We ran r2SCAN on ScAl3N4 (space group Amm2) and found that its longest distance from Al to its first shell of neighbours is 1.968 Å.